Crystal; Theory; Remark; Formation energy [eV/atom]
a-Si0.62Al0.38Ox; r2SCAN meta-GGA; a learned potential made the glass; -2.967